compound & symmetry & method & bulk modulus B$_0$ [GPa] \\
\hline
NpMn$_2$ & Fd$\bar{3}$m, #227 & DFT-r2SCAN & 67 \\
Sr3Ga2Ge2 & Immm & DFT-r2SCAN & 45 \\
BaLu$_2$S$_4$ & Pnma, #62 & DFT-r2SCAN & 68 \\
CrPt$_4$Ni$_3$ & I4/mmm, #139 & PET-OMat-S (machine-learned potential) & 211 \\